Simulation summary

r2SCAN gives O8 Si1 Zr3 [P-43m] a unit cell volume of 127.2 Å³ and a number of formula units Z of 1.